First-principles data

Task: estimate the HSE03 result for Ga2Al2AsSb3 in R3m.
Answer: cell volume V (hexagonal axes) 666.2 Å³ and number of formula units Z 3

Task: estimate the hybrid DFT (HSE06) result for Pt4AgPdGe2 in Cm.
Answer: unit-cell volume 247.4 Å³, number of formula units Z 2 and volume per atom 15.46 Å³

Q: What does DFT (r2SCAN) give for Hf6GeAs2 in P-6?
A: The cell volume (Z = 1) is 171.7 Å³.

Task: estimate the DFT (r2SCAN) result for TlAsS3 in P21/c.
Answer: volume of the conventional unit cell (Z = 4) 541.6 Å³